Simulation summary

r2SCAN gives Sr2Eu(BO3)2 (C2/m, no. 12) a cell volume of 291.9 Å³, a number of formula units Z of 2 and a volume per atom of 13.27 Å³. r2SCAN+U predicts that Lu2NiO4 (P21/c, no. 14) has a cell volume (Z = 4) of 329.8 Å³. r2SCAN gives MgPdF6 (P312, no. 149) a cell volume (Z = 1) of 91.84 Å³ and a volume per atom of 11.48 Å³. PET-OMat-S (machine-learned potential) predicts that Mg3Y6Al2In (Immm, no. 71) has a cell volume (24 atoms) of 611.4 Å³. r2SCAN+U gives CuFeO3 (Pnma, no. 62) a cell volume of 227.8 Å³ and a number of atoms in the cell of 20. PBEsol gives Fe3Ni2 (Fmmm) a cell volume (20 atoms) of 216.3 Å³. r2SCAN predicts that KYS2 (R-3m, no. 166) has a cell volume (hexagonal axes) of 310.5 Å³ and a number of atoms in the cell of 12. PBEsol predicts that CaLa2SnO6 (R3, no. 146) has a cell volume (hexagonal axes) of 432.9 Å³ and a number of atoms in the cell of 30. PET-MAD-S 1.6+D3(BJ) (machine-learned potential) gives BaCaBeSb2 (Cmc21, no. 36) a cell volume of 587.1 Å³, a number of atoms in the cell of 20 and a volume per atom of 29.35 Å³. optB86b-vdW gives WN (P63/mmc) a cell volume (4 atoms) of 40.42 Å³. LDA predicts that WRu2Al (Fm-3m, no. 225) has a cell volume (16 atoms) of 219.6 Å³. PBE+U predicts that GdIrIn4 (P21/m) has a cell volume (Z = 2) of 283.2 Å³ and a volume per atom of 23.60 Å³.